DFT results

crystal; space group; system; functional; remark; result
Ti2IrAl3; P63/mmc, #194; -; PBEsol+DMFT at 600 K with a fixed double counting; -; share of the density of states projected onto magnetic ions at the poorer gap edge in dynamical mean-field theory (0 if there is no gap or a wide band sets it) 0.00 %
orthorhombic CsPbBr3; Pnma; -; r2SCAN+rVV10 and r2SCAN; -; "Fröhlich polaron constant α of conduction electrons 5.18; e⁻ polaron binding energy 87 meV; hole Fröhlich parameter α_h 6.23; mean longitudinal optical phonon energy 15 meV"
CoMnTeO6; P42nm, #102; at a temperature of 300 K; r2SCAN+U; -; "phonon frequency below which 50% of the heat is carried 91 cm^-1; phonon frequency below which 90% of the heat is carried 179 cm^-1"
Co2HfAl(111); Fm-3m, #225; top layer a half layer of Hf, then Co; DFT-r2SCAN; -; tensile surface stress τ averaged over in-plane directions 2.8 N/m
LiYbSb; Pnma, #62; -; DFT-r2SCAN; -; (ρλ)_max (worst transport axis) 179 ×10⁻¹⁶ Ω m²
Rb2MgZn2Si2H10; C2/m, #12; -; DD-RSH-CAM with spin-orbit coupling; -; calculated bandgap difference (lowest direct − fundamental, DD-RSH-CAM) 0.23 eV
MgY3O; Pmmm; -; DFT-PBEsol; -; "lowest zone-centre optic mode frequency (negative when imaginary) 102.0 cm^-1; electron-phonon mass enhancement parameter λ 0.391; electronic mean free path at room temperature 4.921 nm"
ordered Pd7Ga0.5Al0.5; P4/mmm, #123; -; DFT-r2SCAN; -; volume 14.7 A^3/atom
Mg11Pd4Pt9; Cmmm; -; DFT-r2SCAN; -; "plasma frequency 4.87 eV; square root of the mean-square Fermi velocity 8.06 ×10⁵ m/s; ρλ 17.5 ×10⁻¹⁶ Ω m²; plasma frequency along the direction where it is lowest 3.93 eV; largest intraband plasma frequency 6.19 eV; resistivity × MFP along the best axis 10.8 ×10⁻¹⁶ Ω m²"
Ba2Pt4Sn3Bi; P-4m2; -; DFT-r2SCAN; -; "5d-projected local density of states at the Fermi level per eV per barium atom 0.53; 5d-projected local density of states at the Fermi level per eV per platinum atom 0.31; 5s-projected local density of states at the Fermi level per eV per tin atom 0.064; 5p-projected local density of states at the Fermi level per eV per tin atom 0.65; 6s-projected local density of states at the Fermi level per eV per bismuth atom 0.039; 6p-projected local density of states at the Fermi level per eV per bismuth atom 0.35"
NiRhNbO6; P42nm; -; r2SCAN+U; -; "mean Bader charge on nickel atoms 1.43 e; mean Bader charge on rhodium atoms 1.86 e; mean Bader charge on niobium atoms 2.89 e; mean Bader charge on oxygen atoms -1.03 e"
Y3Ag2Al4; C2/m, #12; -; DFT-r2SCAN; -; "plasma frequency 3.31 eV; square root of the mean-square Fermi velocity 4.34 ×10⁵ m/s; ρλ 21.1 ×10⁻¹⁶ Ω m²; plasma frequency along the direction where it is lowest 2.73 eV; largest intraband plasma frequency 3.79 eV; resistivity × MFP along the best axis 15.8 ×10⁻¹⁶ Ω m²"
CsCdZnF6; Imma, #74; -; DFT-r2SCAN; -; "V_zz at the Zn nucleus -1.13 ×10²¹ V/m²; (V_xx − V_yy)/V_zz at the Zn site 0.20; magnitude of the Zn quadrupole coupling constant 3.34 MHz; highest Zn NQR frequency 0.993 MHz"
TiNi2Ga/AlGaAs2(001) Schottky contact; -; -; r2SCAN with HSE06 band edges; this method failed its lab check; "φ_Bn 0.67 eV; φ_Bp 1.07 eV"
SrBiInCl6; P-31c, #163; -; r2SCAN+rVV10; -; "calculated lowest direct bandgap 3.19 eV; calculated energy gap including spin-orbit interaction 2.03 eV"
La2Zn2Sn3; Cmcm, #63; -; DFT-r2SCAN; -; "minimum zinc–tin bond distance d_min 2.71 Å; minimum lanthanum–zinc bond distance d_min 3.25 Å; minimum lanthanum–tin bond distance d_min 3.29 Å"